crystal	symmetry	theory	volume-normalized absorption cross section of a small nanosphere in water (400–700 nm) [μm²/μm³]	volume-normalized absorption cross section of a small nanosphere in water (700–1350 nm) [μm²/μm³]
CaCu2In3	Cmcm	r2SCAN	11	2.8
MoRu	Cmmm	r2SCAN	6.2	2.2
ordered Mg1.5Zn3.5Al	R-3m	r2SCAN	6.7	1.8
Y2TiIr4P3	P-4m2	r2SCAN	8.3	5.2